Computed values

## A15 V3Si in Pm-3n
DFT (r2SCAN) results
remark: the magnetic order is undecided
net moment: 0.19 μB/atom

## Zr2MnFe3 in R-3m
DFT (r2SCAN) results
calculated band gap: 0.00 eV

## KBaSb in No. 216
hybrid DFT (HSE06) results
calculated least direct gap: 1.94 eV

## HgBr in I4/mmm
hybrid DFT (HSE06) results
calculated band gap: 2.63 eV

## hexagonal Na3P in No. 194, +2% biaxial strain in the (0001) plane, other dimensions held
HSE06@PBE results
calculated band gap: 1.05 eV

## Bi2O2(TeO3) in Aem2
G0W0@r2SCAN (with r2SCAN's spin-orbit coupling added) results
calculated least direct gap by G0W0 with spin-orbit coupling: 3.53 eV
calculated excess of the least direct gap over the band gap by G0W0 with spin-orbit coupling: 0.00 eV

## ZnHgSe2 in P-4m2
hybrid DFT (HSE06) results
calculated band gap: 0.97 eV

## NaZnP in No. 129
HSE06, of the electrons alone, at long wavelengths results
birefringence: 0.416
refractive index: 2.760

## TlGaSeTe in P-6m2
DFT (LDA) results
remark: doubtful: it includes the strain energy of another functional's geometry
energy of formation: -0.21 eV/atom

## HfSiC2 in R3m, +1.2% biaxial strain in the (0001) plane
hybrid DFT (HSE06) results
calculated smallest direct gap: 2.175 eV

## LiSrAuSnP in P4/nmm
DFT (r2SCAN) results
energy of formation: -0.76 eV/atom

## AuCu I, +1% biaxial strain in the (001) plane
DFT-PBEsol results
lowest optical phonon at the zone centre (negative if imaginary): 159.7 cm⁻¹

## Fe3GeN4 in No. 31
DFT (r2SCAN) results
largest atomic moment: 3.30 μB
magnetisation: 0.00 T

## Cs3NaI4 in No. 221
DFT-PBEsol results
density: 3.720 g/cm³
mean distance to the nearest neighbour: 3.729 Å
lattice constant a: 7.458 Å
mean distance from Na to its 6 nearest neighbours: 3.729 Å
mean distance from Cs to its 6 nearest neighbours: 3.729 Å

## NaLaGa8(010) surface in No. 12, 6.6 Å film
DFT-PBE results
mean distance to the nearest neighbour: 2.771 Å
distance between the film's outermost nuclei: 4.797 Å
shortest distance between two atoms: 2.617 Å

## MgSe2 in No. 58
r2SCAN+rVV10 results
volume: 22.9 Å³/atom

## NaTiSe2 in No. 166, on the lattice of NaTiS2
DFT-PBE results
density of states within about 0.2 eV of the Fermi level: 0.580 states/eV per atom
mean Fermi velocity: 3.302 10⁵ m/s

## YbTe in No. 194
DFT-PBE results
density: 7.90 g/cm³
energy above competing phases: 20 meV/atom
cohesive energy: 3.57 eV/atom
states at Fermi level: 0.38 per eV per atom

## BaPd3Zn2 in No. 65
DFT (r2SCAN) results
density: 8.51 g/cm³
energy above competing phases: 86 meV/atom
cohesive energy: 3.45 eV/atom
states at Fermi level: 0.22 per eV per atom

## TiSnO4 in No. 30
DFT (r2SCAN) results
energy above competing phases: 26 meV/atom

## MgNi2MnO4 in No. 3
r2SCAN+U results
energy of formation: -1.87 eV/atom

## Ba(SH)2 in No. 11
hybrid DFT (HSE06) results
calculated least direct gap: 4.54 eV

## Mg2SnGeO6 in No. 146, neutral Sn-on-Mg antisite (Sn_Mg) (site 2 of 2), 40-atom cell, from the pure elements
DFT (LDA) results
remark: doubtful: it includes the strain energy of another functional's geometry
defect formation energy: 5.63 eV

## WNbAlC in No. 187
DFT-PBEsol results
elastic constant C33: 340.1 GPa
elastic constant C44: 155.2 GPa
Poisson's ratio (Hill average): 0.238
longitudinal speed of sound in a polycrystal: 6.292 km/s
transverse speed of sound in a polycrystal: 3.688 km/s
elastic Debye temperature: 509.2 K

## SO2 in Aea2
r2SCAN+rVV10 results
net moment: 0.00 μB/atom

## K2TaNbO6 in No. 160
DFT-PBEsol results
calculated band gap: 2.08 eV
experimental value: KTa0.5Nb0.5O3 (alloy): band gap 3.6 eV

## CaThP2 in R-3m
DFT (r2SCAN) results
electronic permittivity: 11.33

## RaSrAs2 in No. 194
hybrid DFT (HSE06) results
calculated band gap: 0.38 eV

## La2C in No. 166
r2SCAN+rVV10 results
net moment: 0.00 μB/atom

## ScZr2Se4 in No. 65
the learned potential PET-MAD, at its own relaxed structure and not DFT's results
volume in a learned potential, at its own relaxed structure: 22.49 Å³ per atom
formation energy in a learned potential, at its own relaxed structures: -1.641 eV per atom
energy above rivals in a learned potential, at its own relaxed structures: 91 meV per atom

## NbCoGe in P4/nmm
DFT (r2SCAN) results
bulk modulus: 209 GPa

## Na4Pt4AgSn in No. 5
DFT (r2SCAN) results
energy of formation: -0.26 eV/atom